DFT results

1. ZrNbC2 (space group R-3m, rhombohedral), wavelength: 633, thickness: 10: PBEsol, from the optical spectrum intraband plasma energy ħω_p 5.55 eV
2. Sm2Cu2Cd (space group P4/mbm): r²SCAN, from the optical spectrum intraband plasma energy ħω_p 3.95 eV
3. Ba3O (space group R-3, rhombohedral): r²SCAN, from the optical spectrum intraband plasma energy ħω_p 1.61 eV
4. LiPd2Al4 (space group R-3m, rhombohedral): r²SCAN, from the optical spectrum intraband plasma energy ħω_p 7.75 eV
5. Ti8C4N (space group R-3m, rhombohedral): r²SCAN, from the optical spectrum intraband plasma energy ħω_p 2.38 eV
6. Al3Se4 (space group P-43m), wavelength: 633, thickness: 10: PBEsol, from the optical spectrum intraband plasma energy ħω_p 3.93 eV
7. WGe2 (space group I4/mmm, tetragonal): r²SCAN, from the optical spectrum intraband plasma energy ħω_p 2.95 eV
8. Hg9Al2Ge4F24 (space group P-1, triclinic), wavelength: 633, thickness: 10: r²SCAN+D4, from the optical spectrum intraband plasma energy ħω_p 3.60 eV
9. MgHf3N4 (space group P6_3/mmc, hexagonal), wavelength: 633, thickness: 10: r²SCAN, from the optical spectrum intraband plasma energy ħω_p 1.82 eV